Q: What does r2SCAN give for Nb2Ni3Ge [P63/mmc, no. 194]?
A: The cell volume V (Z = 2) is 159.7 Å³ and the volume per atom is 13.31 Å³.

Q: What does r2SCAN give for Y3NiAg2 [C2/m]?
A: The cell volume V (12 atoms) is 267.4 Å³.

Q: What does LDA give for digallium pentatelluride [C2/m, no. 12]?
A: The cell volume V is 426.0 Å³ and the number of atoms in the cell is 14.

Task: estimate the r2SCAN+D3 result for layered LiCoO2 [R-3m].
Answer: cell volume V (hexagonal axes) 93.96 Å³ and number of atoms in the cell 12

Task: estimate the PBE result for Nb3TaCo12 [P4/mmm, no. 123].
Answer: cell volume V 191.4 Å³ and number of formula units Z 1

Task: estimate the PBE result for ZnCdSn4O6 [Cm, no. 8].
Answer: cell volume V 435.2 Å³ and number of atoms in the cell 24

Q: What does MS1 give for hexagonal H4NF?
A: The cell volume V is 121.9 Å³ and the number of formula units Z is 2.

Q: What does AM05 give for Hg3ZnTe4 [P-4m2, no. 115]?
A: The cell volume V (8 atoms) is 274.0 Å³.

Task: estimate the PET-MAD-S 1.6+D3(BJ) (machine-learned potential) result for In4S2Se3Te [Pm, no. 6].
Answer: cell volume V (10 atoms) 262.3 Å³ and volume per atom 26.23 Å³

Q: What does r2SCAN give for MgCdHgTe3 [Imm2, no. 44]?
A: The cell volume V (Z = 2) is 418.0 Å³ and the volume per atom is 34.83 Å³.

Task: estimate the r2SCAN result for TaWNb2Si4As4 [I4mm].
Answer: cell volume V 382.3 Å³ and number of formula units Z 2

Task: estimate the r2SCAN result for Ti4Ru3Cu [Pmmm, no. 47].
Answer: cell volume V (Z = 1) 115.0 Å³ and volume per atom 14.37 Å³

Q: What does r2SCAN+rVV10 give for NbSbF10 [P-1, no. 2]?
A: The cell volume V (24 atoms) is 340.3 Å³ and the volume per atom is 14.18 Å³.

Task: estimate the WC result for LiK2BiI6 [R3].
Answer: cell volume V (hexagonal axes) 1208 Å³ and number of atoms in the cell 30

Task: estimate the PBEsol result for hexagonal NiSe [P63/mmc].
Answer: cell volume V 58.95 Å³ and number of atoms in the cell 4

Task: estimate the PBEsol result for ThBi2 [P4/nmm, no. 129].
Answer: cell volume V (6 atoms) 185.8 Å³

Task: estimate the r2SCAN+rVV10 result for Ca2Yb2Sb2Te [P212121, no. 19].
Answer: cell volume V (Z = 4) 818.4 Å³

Task: estimate the SevenNet-l3i5 (machine-learned potential) result for HfRhGa [Pnma].
Answer: cell volume V 202.9 Å³, number of formula units Z 4 and volume per atom 16.91 Å³

Task: estimate the MACE-MPA-0 (machine-learned potential) result for NbCuZn2 [Cmmm, no. 65].
Answer: cell volume V (8 atoms) 116.6 Å³ and volume per atom 14.58 Å³

Q: What does PBEsol give for FeCuN [P4/nmm, no. 129]?
A: The cell volume V is 57.57 Å³, the number of atoms in the cell is 6 and the volume per atom is 9.595 Å³.

Task: estimate the PBEsol result for SrMnIn3 [Pm-3m, no. 221].
Answer: cell volume V (5 atoms) 128.7 Å³

Task: estimate the r2SCAN+rVV10 result for gray arsenic.
Answer: cell volume V (hexagonal axes) 131.0 Å³, number of atoms in the cell 6 and volume per atom 21.83 Å³

Task: estimate the optB86b-vdW result for monoclinic chromium(II) sulfide.
Answer: cell volume V (Z = 4) 118.3 Å³

Q: What does HSE06 give for UAg2 [Cmcm, no. 63]?
A: The cell volume V is 284.3 Å³ and the number of atoms in the cell is 12.

Q: What does r2SCAN give for SrLa2InN [P4/mmm, no. 123]?
A: The cell volume V (Z = 1) is 138.6 Å³ and the volume per atom is 27.73 Å³.

Q: What does SevenNet-l3i5 (machine-learned potential) give for CaRu2GeAs [I4mm, no. 107]?
A: The cell volume V (10 atoms) is 185.8 Å³.

Q: What does MACE-MPA-0 (machine-learned potential) give for MgScIr4 [F-43m]?
A: The cell volume V (24 atoms) is 394.9 Å³.

Task: estimate the r2SCAN result for LiAgZn4Al2O8 [Pc, no. 7].
Answer: cell volume V 370.9 Å³, number of formula units Z 2 and volume per atom 11.59 Å³

Q: What does PBE give for LaIrSi3 [I4mm]?
A: The cell volume V (Z = 2) is 182.8 Å³.

Q: What does r2SCAN give for La3PtIn3Ge2 [P-62m, no. 189]?
A: The cell volume V (Z = 1) is 224.5 Å³.

Task: estimate the LDA result for Ge3P4 [P-43m, no. 215].
Answer: cell volume V 136.8 Å³ and number of formula units Z 1

Q: What does PBEsol give for Au2Sb [P63/mmc]?
A: The cell volume V is 127.5 Å³, the number of atoms in the cell is 6 and the volume per atom is 21.25 Å³.